Computed values

r2SCAN+rVV10 run on Po(SeO3)2 (P-3) finished: magnetic moment = 0.00 μB/formula unit
r2SCAN meta-GGA run on Ra2AuScO4 (P4/mmm) finished: magnetic moment = 0.00 μB/formula unit
HSE06 hybrid DFT run on MgZnSn2O6 (R3) finished: magnetic moment = 0.00 μB/formula unit
vdW-DF3-opt2 run on TaNb3Te8 (P-6m2) finished: magnetic moment = 0.00 μB/formula unit
r2SCAN meta-GGA run on Si12C11 (C222) finished: magnetic moment = 0.00 μB/formula unit
vdW-DF2 run on iron arsenide (P63/mmc) (remark: other calculations of this phase find no net moment) finished: magnetic moment = 2.47 μB/formula unit
DFT-LDA run on Mn2Ga2Se5 (P-3m1) (remark: not the ground state) finished: magnetic moment = 9.42 μB/formula unit
r2SCAN meta-GGA run on NaTiF5 (C2/c) finished: magnetic moment = 0.00 μB/formula unit
r2SCAN meta-GGA run on NiSnP2O8 (Pmc21) (remark: another spin order may be lower) finished: magnetic moment = 2.00 μB/formula unit
r2SCAN meta-GGA run on Mn2HfCrO6 (Pmm2) finished: magnetic moment = 0.01 μB/formula unit
r2SCAN meta-GGA run on Fe2Ir (P4/mmm) finished: magnetic moment = 7.01 μB/formula unit
DFT-LDA run on Sr2TiRuO6 (I4/m) finished: magnetic moment = 1.19 μB/formula unit